Simulation summary

Crystal  Space group  Theory  Result
ZnCu2O4  I4_1/amd  r²SCAN shifted to the HSE06 gap  calculated blueshift of the absorption onset from the bandgap 0.20 eV; photon energy at which the direct absorption coefficient reaches 10 μm⁻¹ 2.82 eV; direct absorption coefficient at 589 nm 0.00 per μm; limiting efficiency of a 0.5-micrometre-thick solar cell based on the direct absorption spectrum 12.3 %
SnLa2O2Se3  Pnma  r²SCAN shifted to the HSE06 gap  calculated blueshift of the absorption onset from the bandgap 0.08 eV; photon energy at which the direct absorption coefficient reaches 10 μm⁻¹ 3.25 eV; direct absorption coefficient at 589 nm 0.88 per μm; limiting efficiency of a 0.5-micrometre-thick solar cell based on the direct absorption spectrum 19.4 %
SnK2Se3  P-1  r²SCAN+rVV10 shifted to the HSE06 gap  calculated blueshift of the absorption onset from the bandgap 0.06 eV; photon energy at which the direct absorption coefficient reaches 10 μm⁻¹ 3.02 eV; direct absorption coefficient at 589 nm 0.00 per μm; limiting efficiency of a 0.5-micrometre-thick solar cell based on the direct absorption spectrum 9.1 %
ZrCoKS3  Cmcm  r²SCAN shifted to the HSE06 gap  calculated blueshift of the absorption onset from the bandgap 0.33 eV; photon energy at which the direct absorption coefficient reaches 10 μm⁻¹ 1.71 eV; direct absorption coefficient at 589 nm 14 per μm; limiting efficiency of a 0.5-micrometre-thick solar cell based on the direct absorption spectrum 23.6 %
Ag3SbSe4  Pmn21  r²SCAN+rVV10 shifted to the HSE06 gap  calculated blueshift of the absorption onset from the bandgap 0.06 eV; direct absorption coefficient at 589 nm 21 per μm; limiting efficiency of a 0.5-micrometre-thick solar cell based on the direct absorption spectrum 26.4 %
BiNaFr2  P6_3/mmc  r²SCAN+rVV10 shifted to the HSE06 gap  calculated blueshift of the absorption onset from the bandgap 0.30 eV; photon energy at which the direct absorption coefficient reaches 10 μm⁻¹ 1.63 eV; direct absorption coefficient at 589 nm 39 per μm; limiting efficiency of a 0.5-micrometre-thick solar cell based on the direct absorption spectrum 3.7 %
NiMgPbO4  Imma  r²SCAN+U shifted to the HSE06 gap  calculated blueshift of the absorption onset from the bandgap 1.19 eV; photon energy at which the direct absorption coefficient reaches 10 μm⁻¹ 3.90 eV; direct absorption coefficient at 589 nm 0.013 per μm; limiting efficiency of a 0.5-micrometre-thick solar cell based on the direct absorption spectrum 3.0 %
C24H14O  P21  r²SCAN+rVV10 shifted to the HSE06 gap  calculated blueshift of the absorption onset from the bandgap 0.03 eV; photon energy at which the direct absorption coefficient reaches 10 μm⁻¹ 2.70 eV; direct absorption coefficient at 589 nm 0.00 per μm; limiting efficiency of a 0.5-micrometre-thick solar cell based on the direct absorption spectrum 9.0 %
CrTl2S3  C2/c  r²SCAN+rVV10 shifted to the HSE06 gap  calculated blueshift of the absorption onset from the bandgap 0.29 eV; photon energy at which the direct absorption coefficient reaches 10 μm⁻¹ 1.46 eV; direct absorption coefficient at 589 nm 24 per μm; limiting efficiency of a 0.5-micrometre-thick solar cell based on the direct absorption spectrum 19.2 %
NpSc2Tl2S6  C2/m  r²SCAN+rVV10 shifted to the HSE06 gap  calculated blueshift of the absorption onset from the bandgap 0.36 eV; photon energy at which the direct absorption coefficient reaches 10 μm⁻¹ 3.04 eV; direct absorption coefficient at 589 nm 0.00 per μm; limiting efficiency of a 0.5-micrometre-thick solar cell based on the direct absorption spectrum 11.8 %
Ca2PF  Pmmn  r²SCAN shifted to the HSE06 gap  calculated blueshift of the absorption onset from the bandgap 0.02 eV; photon energy at which the direct absorption coefficient reaches 10 μm⁻¹ 3.00 eV; direct absorption coefficient at 589 nm 3.8 per μm; limiting efficiency of a 0.5-micrometre-thick solar cell based on the direct absorption spectrum 24.0 %
ReTl2KF8  P2/m  r²SCAN shifted to the HSE06 gap  calculated blueshift of the absorption onset from the bandgap 0.45 eV; photon energy at which the direct absorption coefficient reaches 10 μm⁻¹ 5.78 eV; direct absorption coefficient at 589 nm 2.0 per μm; limiting efficiency of a 0.5-micrometre-thick solar cell based on the direct absorption spectrum 15.7 %